- HfPt₂Au (space group I4/mmm), -1% equibiaxial strain in (001): DFT (PBEsol) density of electronic states g(E) within roughly 0.2 eV on either side of the Fermi level 0.296 states/eV per atom, average Fermi velocity 6.859 10⁵ m/s, strain energy per atom 3.017 meV/atom, mean in-plane stress σ_∥ (positive = tensile) -3.073 GPa
- Hf₂ZnN, (112̄0) thin film, around 10 Å in thickness, indices relative to the ordered structure's axes, outermost Zn exchanged for Mn: DFT (r2SCAN) density of electronic states g(E) within roughly 0.2 eV on either side of the Fermi level 0.557 states/eV per atom, spin polarization near E_F -15.96 %, largest atomic spin magnetic moment 3.725 Bohr magnetons
- TiRh₄Al₃ (space group I4/mmm): DFT (PBEsol) density of electronic states g(E) within roughly 0.2 eV on either side of the Fermi level 0.621 states/eV per atom
- PuRh₂Si₂ (space group I4/mmm), +1% equibiaxial strain in (100): rVV10 (remark: not the ground state) density of electronic states g(E) within roughly 0.2 eV on either side of the Fermi level 1.176 states/eV per atom, spin polarization near E_F 62.69 %, largest atomic spin magnetic moment 5.022 Bohr magnetons
- Y₃ScAg₂(101) (space group P4/mmm), d_slab = 13.6 Å: DFT (PBEsol) density of electronic states g(E) within roughly 0.2 eV on either side of the Fermi level 1.272 states/eV per atom
- LaPtAuAl₂, (100) thin film, around 9 Å in thickness, indices relative to the ordered structure's axes, outermost Al exchanged for Cd: HSEsol density of electronic states g(E) within roughly 0.2 eV on either side of the Fermi level 0.504 states/eV per atom
- Pt2CoAl3 (space group P4/mmm), +0.75% uniaxial strain along [110]: DFT (LDA) density of electronic states g(E) within roughly 0.2 eV on either side of the Fermi level 0.580 states/eV per atom
- sodium hexafluoroiridate(IV) (space group P3̄1m), pressure: 10 GPa: DFT (PBEsol) density of electronic states g(E) within roughly 0.2 eV on either side of the Fermi level 0.791 states/eV per atom, spin polarization near E_F -98.96 %, largest atomic spin magnetic moment 0.476 Bohr magnetons